Ti2Se3 (R-3) | DFT (r2SCAN) | unit cell volume (hexagonal axes) 1008 Å³ | number of formula units Z 9
TiZr₃S₅Se₃ (#156) | optPBE-vdW | unit cell volume 289.8 Å³ | number of formula units Z 1